Simulation summary

DFT (r2SCAN) gives orthorhombic Yb3Zn11 in Immm, #71 an elastic modulus c44 of 39.3 GPa, an elastic modulus c55 of 27.9 GPa and an elastic modulus c66 of 47.6 GPa.

DFT (r2SCAN) gives tetragonal TiCoPdSn in I-4m2, #119 a PDOS(EF) of titanium 3d orbitals per eV per atom of Ti of 0.66, a PDOS(EF) of cobalt 3d orbitals per eV per atom of Co of 0.44, a PDOS(EF) of palladium 4d orbitals per eV per atom of Pd of 0.17, a PDOS(EF) of tin 5s orbitals per eV per atom of Sn of 0.009 and a PDOS(EF) of tin 5p orbitals per eV per atom of Sn of 0.12.

DFT (r2SCAN) predicts that tetragonal Cu4HfSe4 in I-42m, #121 (remark: signs depend on the cell's orientation) has a linear electrooptic coefficient r63 (electronic only) of 2.84 pm/V and a linear electrooptic coefficient r41 (electronic only) of 2.82 pm/V.

r2SCAN+rVV10 with HSE06 band edges predicts that antisite Tl on the Cu sublattice (Tl_Cu) in orthorhombic TlCuThSe3 in Cmcm, #63 (remark: further charges may be stable) has an emission FWHM at room temperature for electron capture in charge state +2 of 0.39 eV.

DFT (r2SCAN) predicts that tetragonal ScNiC in P4_2/mmc, #131 has a PDOS(EF) of scandium 3d orbitals per eV per atom of Sc of 0.32, a PDOS(EF) of nickel 3d orbitals per eV per atom of Ni of 0.56 and a PDOS(EF) of carbon 2p orbitals per eV per atom of C of 0.28.

r2SCAN+U gives monoclinic Ca2TiNbO6 in P2_1/m, #11 an elastic modulus c11 of 260 GPa, an elastic modulus c12 of 95.9 GPa, an elastic modulus c13 of 123 GPa, an elastic modulus c22 of 334 GPa, an elastic modulus c23 of 99.9 GPa and an elastic modulus c33 of 271 GPa.

r2SCAN+U predicts that tetragonal Cs2NpCl4F2 in I4/mmm, #139 has an atomic volume of 32.1 A^3/atom.

PBE0 gives orthorhombic ordered Mg0.75Hg0.25Se in Cmmm, #65 a calculated electronic band gap of 1.01 eV.

r2SCAN+U+rVV10 predicts that hexagonal KCoI3 in P6_3/mmc, #194 has a spacing between the uppermost valence band and the next one of like spin of 0.00 eV.

DFT (r2SCAN) predicts that cubic LiSbF4 (lithium tetrafluoroantimonate) in P2_13, #198 has an avg. Bader vol. (Li) of 2.9 Å3, an avg. Bader vol. (Sb) of 17.5 Å3 and an avg. Bader vol. (F) of 14.9 Å3.

r2SCAN+rVV10 with HSE06 band edges gives Sr3BiN(110)/ZnTe(110) a VBO (Sr3BiN − ZnTe) of 1.73 eV and a CBO (Sr3BiN − ZnTe) of 0.418 eV.

DFT (r2SCAN) predicts that rhombohedral RuRhPd2 in R3m, #160 has a bare Drude plasma energy of 6.30 eV, a minimum unscreened plasma energy over polarizations of 5.79 eV, a ħω of the lowest plasmon of 8.98 eV, a plasmonic figure of merit −ε′/ε″ at 633 nm of 0.56, a solar absorptance of an opaque sample of 24 % and a T_lum (film thickness 10 nm) of 11 %.

DFT (r2SCAN) gives tetragonal SrMg9Zn2 in I4_1/amd, #141 (remark: metallic, and in good metals electrons carry most of the heat) a bulk/shear modulus ratio of 1.27, a longitudinal elastic wave velocity (vl) of 5.56 km/s, a shear wave velocity of 3.45 km/s, a mean acoustic wave velocity of 3.80 km/s, a θD of 398 K and a minimum lattice thermal conductivity of 0.86 W/m-K.

r2SCAN+rVV10 gives monoclinic ZnTiNb2O8 in C2/c, #15 a compression modulus of 185 GPa.

DFT (r2SCAN) gives tetragonal CaTa2Ru3 in P4/mmm, #123 a bare Drude plasma energy of 2.30 eV, a ħω of the lowest plasmon of 13.20 eV, a solar absorptance of an opaque sample of 45 %, a T_lum (film thickness 10 nm) of 17 %, a spectral width of the hyperbolic regime of 0.00 eV and an interband ε2 averaged over 800–2500 nm of 36.

r2SCAN+rVV10 with HSE06 band edges predicts that monolayer Bi2Se3 on Ru(0001) (remark: this method failed a lab check: a barrier's change between two contacts, against spectra) has a p-type barrier height of 1.765 eV.

r2SCAN+U gives tetragonal MgMnWO6 in P4_2nm, #102 a magnitude of CQ(Mn) of 9.77 MHz, a max. NQR freq. (Mn) of 2.84 MHz, an EFG tensor eigenvalue Vzz for W of -5.00 ×10²¹ V/m² and an EFG asymmetry (W) of 0.96.

r2SCAN + spin-orbit coupling gives rhombohedral LiYSe2 in R-3m, #166 a Seebeck tensor component Saa at 900 K without doping of -540 μV K⁻¹ and a thermopower S (undoped, c direction, 900 K) of -57 μV K⁻¹.

r2SCAN+rVV10 with HSE06 band edges gives a film of Ti2N(210) on SrS2(112) (remark: this method failed a lab check: a barrier's change between two metals on one substrate) an n-type barrier height of 0.859 eV and a p-type barrier height of 1.52 eV.

GW (G0W0 from HSE06) predicts that hexagonal Bi2Si3O9 in P6_3/m, #176 (at 2 gigapascals) has a calculated electronic band gap of 5.99 eV.

DFT (r2SCAN) gives tetragonal Nb4Co5Bi5 in I-4, #82 (T = 600 K) a force from third-order IFCs as % of that from second-order IFCs at classical thermal displacements of 17, a four-phonon share of heat-carrying phonon scattering in per cent of 5 and a percentage of lattice thermal conductivity from wave-like tunnelling of 6.

DFT-PBEsol gives trigonal Ti2ZrSe2Te4 in P3m1, #156 ((0001) in-plane biaxial strain of +1.6%) a near-Fermi-level density of states (DOS, window half-width ≈ 0.2 eV) of 0.737 states/eV per atom.

Experiment gives Mo5Si3 (I4/mcm) a formation enthalpy of -310.2 kJ/mol (298 K). DFT (r2SCAN) gives tetragonal pentamolybdenum trisilicide in I4/mcm, #140 an E_f of -0.40 eV atom⁻¹.

DFT-PBEsol predicts that the (10-12) surface of NbVInC in P-3m1 has a surface energy per unit area of 2.13 J/m^2.

r2SCAN+rVV10 with HSE06 band edges predicts that a missing Te atom (V_Te) in tetragonal HgBeTe2 in I-42d, #122 has an E_ZPL (hole capture, initial charge -1) of 1.15 eV, a lattice relaxation energy for hole capture by the -1 charge state of 0.84 eV, an average phonon energy ⟨ħω⟩ for hole trapping at a defect of charge -1 of 10 meV and a classical nonradiative hole-trapping barrier (defect charge -1 before capture) of 0.03 eV.

DFT (r2SCAN) gives Ru2Ga2Ge in P-3m1 a density of 8.884 g/cm^3, an average nearest-neighbor distance of 2.510 Å, a lattice parameter a of 4.160 Å, a lattice parameter c of 5.167 Å and an average nearest-neighbor distance at the 11-coordinate Ru site of 2.650 Å.

DFT (r2SCAN) predicts that HfZn2Al3 in Cmmm has an EFG tensor eigenvalue Vzz for Hf of -2.10 ×10²¹ V/m², an EFG asymmetry (Hf) of 0.33, a magnitude of CQ(Hf) of 171 MHz, a max. NQR freq. (Hf) of 36.3 MHz, an EFG tensor eigenvalue Vzz for Zn of -1.59 ×10²¹ V/m² and an EFG asymmetry (Zn) of 0.33.

DFT (r2SCAN) predicts that Ba2UO2(PO4)2 in P-1 has an average phonon frequency of the Ba atoms of 92 1/cm, an average phonon frequency of the U atoms of 146 1/cm, an average phonon frequency of the P atoms of 632 1/cm and an average phonon frequency of the O atoms of 468 1/cm.

DFT-PBEsol gives trigonal ordered Ga0.5Al0.5P0.75Sb0.25 in P3m1, #156 a compression modulus of 74 GPa.

DFT (r2SCAN) gives rhombohedral Rb3La3PuO8 in R-3m, #166 an energy above the convex hull of 24 meV/atom, an E_coh of 5.62 eV atom⁻¹, a density of 5.62 g/cm^3 and a formation energy per atom including spin-orbit coupling of -2.959 eV atom⁻¹.

DFT (r2SCAN) predicts that beta-Y5Mg24(100) (terminated by a half-occupied layer of Mg over Y) has an electron work function of 3.33 eV.

DFT (r2SCAN) gives monoclinic Sc4W2Al3C3 in C2/c, #15 an EFG tensor eigenvalue Vzz for W of 11.9 ×10²¹ V/m² and an EFG asymmetry (W) of 0.79.